Zr4CO [Pnc2], neutral Zr vacancy (next to 1 C and 2 O), 24-atom cell by hybrid DFT (HSE06) → density of electronic states g(E) within roughly 0.4 eV on either side of the Fermi level 0.501 states/eV per atom
Nb1 Se8 Ta2 W1 [Pmm2], Bi substituting for Se (BiSe) (next to 1 Ta and 2 W), on 1 of 16 sublattice sites by rVV10 → density of electronic states g(E) within roughly 0.4 eV on either side of the Fermi level 0.620 states/eV per atom
δ-Pd2Al3, Cu substituting for Al (CuAl) (11-fold site), 5.56% Cu doping by optB88-vdW → density of electronic states g(E) within roughly 0.4 eV on either side of the Fermi level 0.274 states/eV per atom
In2 Pt3 [P6_3/mmc], -1% uniaxial deformation along [1-100] by DFT (PBEsol) (remark: doubtful) → density of electronic states g(E) within roughly 0.4 eV on either side of the Fermi level 0.213 states/eV per atom
C2 Ga1 W3 [P6_3/mmc] by DFT-LDA → density of electronic states g(E) within roughly 0.4 eV on either side of the Fermi level 0.609 states/eV per atom
Ge3 La2 Pt1 [Pmm2], Lu substituting for La (LuLa) (next to 10 Ge and 2 Pt), on 1 of 8 sublattice sites by hybrid DFT (HSE06) → density of electronic states g(E) within roughly 0.4 eV on either side of the Fermi level 0.342 states/eV per atom
Ag3 Bi1 Se4 [C2/m] by hybrid DFT (HSE06) → density of electronic states g(E) within roughly 0.4 eV on either side of the Fermi level 0.305 states/eV per atom
Ca1 Co2 La2 [P2/m] by vdW-DF-cx → density of electronic states g(E) within roughly 0.4 eV on either side of the Fermi level 1.370 states/eV per atom
Sc2AuAl3 [R-3m], Ag substituting for Au, 1 in 8 by r2SCAN+SOC → density of electronic states g(E) within roughly 0.4 eV on either side of the Fermi level 0.650 states/eV per atom
Ta5 W3 [Im-3m] by DFT (PBEsol) → density of electronic states g(E) within roughly 0.4 eV on either side of the Fermi level 0.913 states/eV per atom, maximum zone-centre vibrational frequency of the computational cell 197.0 cm^-1
Co2 In4 La3 [P3], neutral antisite La on the Co sublattice (LaCo) (6-fold site), periodic cell with 27 atoms by DFT (PBEsol) → density of electronic states g(E) within roughly 0.4 eV on either side of the Fermi level 0.781 states/eV per atom
As1 Mo1 [I4_1md] by DFT (r2SCAN) → density of electronic states g(E) within roughly 0.4 eV on either side of the Fermi level 0.623 states/eV per atom, G_VRH 96.03 GPa, polycrystalline Young's modulus (Hill) 247.8 GPa, elastic stiffness c11 326.9 GPa, elastic stiffness c12 156.3 GPa, elastic stiffness c13 139.4 GPa
Co1 Ge4 [Ccce] by hybrid DFT (HSE06) → density of electronic states g(E) within roughly 0.4 eV on either side of the Fermi level 0.231 states/eV per atom, G_VRH 76.10 GPa, polycrystalline Young's modulus (Hill) 174.5 GPa, maximum zone-centre vibrational frequency of the computational cell 274.0 cm^-1, Poisson's ratio (Hill) 0.146, polycrystalline longitudinal sound velocity 5.014 km s⁻¹
Al1 La1 [Cmcm], Cd substituting for Al (CdAl) (4-fold site), 12.5% Cd doping by r2SCAN+SOC → density of electronic states g(E) within roughly 0.4 eV on either side of the Fermi level 0.613 states/eV per atom
Ho1 Se1 [I4/mmm], +2% uniaxial deformation along [100] by DFT (PBEsol) (remark: doubtful) → density of electronic states g(E) within roughly 0.4 eV on either side of the Fermi level 2.607 states/eV per atom, strain energy 15.37 meV atom⁻¹, uniaxial normal stress (compression negative) 1.753 GPa
C3 Nb2 Ta1 [P-6m2] by hybrid DFT (HSE06) → density of electronic states g(E) within roughly 0.4 eV on either side of the Fermi level 0.600 states/eV per atom